Th2S3 (thorium sesquisulfide) in Pnma was studied in OFR2, where its volume of the conventional unit cell equals 455.6 Å³ and its number of formula units Z equals 4. Within r²SCAN, Pt2Ir2RhV in C2/m is found to have a cell volume of 684.0 Å³ and a number of atoms in the cell of 48. Within PET-OMat-S (machine-learned potential), Y2Se3 (yttrium(III) selenide) in C2/m is found to have a unit cell volume (Z = 4) of 582.6 Å³. CrNb5 in Cmmm was studied in HSE06, where its cell volume V (Z = 2) equals 201.6 Å³. Within r²SCAN, GdCsO2 in R-3m is found to have a unit cell volume (hexagonal axes, 12 atoms) of 229.6 Å³ and a volume per atom of 19.13 Å³. Within HSE06+D3, InCl2Br in Cm is found to have a cell volume (16 atoms) of 473.0 Å³. Within r²SCAN, GaRh2LaGe in I4mm is found to have a unit cell volume (10 atoms) of 187.8 Å³. Within PBEsol, PtIr in P4/mmm is found to have a unit cell volume of 29.08 Å³, a number of atoms in the cell of 2 and a volume per atom of 14.54 Å³. SnSe2 in Fdd2 was studied in r²SCAN, where its cell volume V equals 776.7 Å³, its number of formula units Z equals 8 and its volume per atom equals 32.36 Å³. SiSSe in I2_12_12_1 was studied in PET-OMAD-S (machine-learned potential), where its cell volume V (12 atoms) equals 283.3 Å³ and its volume per atom equals 23.61 Å³. Within PBE, ScO2 in P42/mnm is found to have a cell volume (6 atoms) of 77.88 Å³ and a volume per atom of 12.98 Å³. KMnF4 (potassium tetrafluoromanganate(III)) in P4/mmm was studied in HSE06, where its cell volume (6 atoms) equals 95.94 Å³. SrMnSi4O10 in P4/ncc was studied in r²SCAN+U, where its volume of the unit cell (64 atoms) equals 885.8 Å³. Within PBEsol, WGe2 in P6222 is found to have a unit cell volume (Z = 3) of 134.4 Å³. Within rev-vdW-DF2, Zn6AgPd2 in P-62m is found to have a unit cell volume of 134.0 Å³ and a number of atoms in the cell of 9. CdMgS2 in P3m1 was studied in PET-MAD-S 1.6 (machine-learned potential), where its unit cell volume equals 96.09 Å³ and its number of formula units Z equals 1. Within r²SCAN, Mo2GaRbO8 in P-3 is found to have a unit cell volume of 199.9 Å³, a number of formula units Z of 1 and a volume per atom of 16.66 Å³. SrAs2Se2S2 in P1 was studied in HSE06, where its unit cell volume equals 199.8 Å³, its number of formula units Z equals 1 and its volume per atom equals 28.54 Å³. Kr (krypton) in Fm-3m was studied in r²SCAN+D3(BJ), where its volume of the conventional unit cell (4 atoms) equals 185.3 Å³. Within r²SCAN, RuMgNa2H6 in Fm-3m is found to have a volume of the conventional unit cell (40 atoms) of 382.0 Å³. Sr3BaO2I4 in Cm was studied in PBE+D3, where its unit cell volume equals 642.0 Å³, its number of formula units Z equals 2 and its volume per atom equals 32.10 Å³. Ag2GeS3 in Cc was studied in r²SCAN, where its unit-cell volume (Z = 4) equals 533.5 Å³. Within r²SCAN, MnCoIrSb in F-43m is found to have a unit cell volume of 238.2 Å³, a number of formula units Z of 4 and a volume per atom of 14.89 Å³. Al2ZnPt2PdZr3 in Amm2 was studied in r²SCAN, where its unit-cell volume equals 316.3 Å³ and its number of formula units Z equals 2. alpha-hafnium was studied in PET-OMAD-S (machine-learned potential), where its cell volume V equals 43.43 Å³, its number of atoms in the cell equals 2 and its volume per atom equals 21.72 Å³. BaTi2P2 in I4/mmm was studied in PBEsol, where its volume of the unit cell equals 211.7 Å³, its number of atoms in the cell equals 10 and its volume per atom equals 21.17 Å³. Within EAM (force field), W2CuTi in R3m is found to have a cell volume (hexagonal axes) of 197.6 Å³ and a number of formula units Z of 3. Ga3In4P7 in R3m was studied in PET-OMat-S (machine-learned potential), where its cell volume (hexagonal axes) equals 1009 Å³ and its number of atoms in the cell equals 42. Within PET-OMat-S (machine-learned potential), WVO5 in I4mm is found to have a volume of the unit cell (Z = 2) of 245.4 Å³. Within TM, B2 GaRh is found to have a volume of the conventional unit cell of 27.03 Å³, a number of formula units Z of 1 and a volume per atom of 13.51 Å³. In4Co in Im-3m was studied in LDA, where its volume of the conventional unit cell (Z = 2) equals 213.3 Å³. V2GeC in P6_3/mmc was studied in AM05, where its cell volume V equals 91.84 Å³ and its number of formula units Z equals 2.